DFT results

With r2SCAN, we obtain for HgBF$_{4}$ in #156 a density of 5.85 g/cm³ and a cohesive energy of 4.19 eV/atom. Calculations on FeOCl-type ZrNBr with r2SCAN+rVV10 yield a density of 4.77 g/cm³, an energy above competing phases of 43 meV/atom and a cohesive energy of 5.99 eV/atom. Calculations on Li$_{2}$Ca$_{2}$(CO$_{3}$)$_{3}$ in #146 with PBEsol yield a density of 2.54 g/cm³. Calculations on CaVP$_{2}$Se$_{6}$ in #163 with r2SCAN+rVV10 yield a density of 4.24 g/cm³, an energy above competing phases of 38 meV/atom and a cohesive energy of 3.84 eV/atom. Calculations on Ac$_{2}$GeCl$_{2}$ in #164 with PBE yield a density of 6.08 g/cm³, an energy above competing phases of -13 meV/atom and a cohesive energy of 4.49 eV/atom. Calculations on LiSbS$_{2}$ in #15 with r2SCAN yield a density of 3.71 g/cm³, an energy above competing phases of 15 meV/atom and a cohesive energy of 3.28 eV/atom. Calculations on CsLiO in #139 with r2SCAN+U yield a density of 3.56 g/cm³ and an energy above competing phases of 106 meV/atom. With r2SCAN, we obtain for Na$_{2}$W$_{2}$O$_{7}$ in #227 a density of 6.40 g/cm³ and a cohesive energy of 5.47 eV/atom. Calculations on ScOsIr$_{2}$ in #123 with r2SCAN yield a density of 17.07 g/cm³, a cohesive energy of 7.00 eV/atom and a states at Fermi level of 0.85 per eV per atom. With r2SCAN+rVV10, we obtain for Ba2MgHgO4 in P4/mmm a density of 6.49 g/cm³, an energy above competing phases of 45 meV/atom and a cohesive energy of 4.62 eV/atom. With r2SCAN, we obtain for Ca$_{6}$MgHg$_{2}$ in #189 a density of 3.69 g/cm³, an energy above competing phases of 59 meV/atom, a cohesive energy of 1.95 eV/atom and a states at Fermi level of 0.92 per eV per atom. Calculations on BaCu$_{3}$InS$_{4}$ in #40 with r2SCAN yield a density of 4.99 g/cm³, an energy above competing phases of 12 meV/atom and a cohesive energy of 4.01 eV/atom. With r2SCAN, we obtain for TaWRuC in P-6m2 a density of 14.92 g/cm³, a mean distance to the nearest neighbour of 2.286 Å, a lattice constant a of 3.020 Å, a lattice constant c of 13.47 Å and a mean distance from the Ta site to its 3 nearest neighbours of 2.156 Å. With r2SCAN, we obtain for NaZnInTe$_{3}$ in #9 a density of 4.68 g/cm³, an energy above competing phases of 33 meV/atom and a cohesive energy of 2.62 eV/atom. Calculations on lithium cobalt oxide in No. 186 (NM calculation) with r2SCAN+U yield a density of 4.72 g/cm³. In the lab, LiCoO2 (R-3m) shows a density of 5.1 g/cm³. Calculations on TlSeH in Cmc21 with r2SCAN yield a density of 6.30 g/cm³, an energy above competing phases of 27 meV/atom and a cohesive energy of 2.54 eV/atom. Calculations on Pt$_{8}$In$_{2}$Si in #123 with r2SCAN yield a density of 17.15 g/cm³, an energy above competing phases of 3 meV/atom, a cohesive energy of 5.53 eV/atom and a states at Fermi level of 0.69 per eV per atom. With r2SCAN, we obtain for Co5Pd in P-62m a density of 9.68 g/cm³, an energy above competing phases of 67 meV/atom, a cohesive energy of 4.56 eV/atom and a states at Fermi level of 0.84 per eV per atom. Calculations on Hf2InS in P-6m2 with r2SCAN yield a density of 10.59 g/cm³, an energy above competing phases of 56 meV/atom, a cohesive energy of 5.45 eV/atom and a states at Fermi level of 0.40 per eV per atom. Calculations on Lu$_{2}$Zr$_{3}$O$_{9}$ in #5 with r2SCAN yield a density of 7.42 g/cm³, an energy above competing phases of 32 meV/atom and a cohesive energy of 7.43 eV/atom. With r2SCAN, we obtain for LaRh5Si3 in Cmcm a density of 8.32 g/cm³, a cohesive energy of 5.90 eV/atom and a states at Fermi level of 0.48 per eV per atom. Calculations on MnTi$_{2}$Br$_{6}$ in #162 with r2SCAN+U+rVV10 yield a density of 4.28 g/cm³ and an energy above competing phases of 0 meV/atom. Calculations on UON in R-3m with r2SCAN+rVV10 yield a density of 11.80 g/cm³, an energy above competing phases of 13 meV/atom and a cohesive energy of 7.20 eV/atom. Calculations on Sr$_{2}$GdTaO$_{6}$ in #14 with r2SCAN yield a density of 7.05 g/cm³, an energy above competing phases of -31 meV/atom and a cohesive energy of 6.68 eV/atom.